formula & symmetry & method & remark & M$_{tot}$ [μB per formula unit] \\
\hline
C$_{12}$H$_8$Br$_2$CuN$_4$ & P$\bar{1}$, #2 & LDA & - & 0.99 \\
CuGaOS & P21/c & r2SCAN & - & 0.00 \\
O$_4$ScTa & P2$_1$/c, #14 & r2SCAN+rVV10 & - & 0.00 \\
Pb2ErNbO6 & Fm-3m & r2SCAN+SOC & another spin order may be lower & 2.95 \\
γ-TiAl & P4/mmm & r2SCAN & the magnetic order is undecided & 0.00 \\
CInTi$_2$ MAX phase & - & r2SCAN & - & 0.00 \\
Hf3Fe2Ru & P4/mmm & r2SCAN & - & 0.00 \\
PtSn2S6 & P-31m & r2SCAN+rVV10 & - & 0.00 \\
ZrCr5P3 & P21/m & r2SCAN & - & 0.00 \\
Mn$_2$NiO$_6$Ra & C2/m, #12 & r2SCAN & the magnetic order is undecided & 4.0 \\
CrIr$_6$Mo & P4/mmm, #123 & r2SCAN & - & 2.21 \\
TiTa2C2 & R-3m & r2SCAN & - & 0.00 \\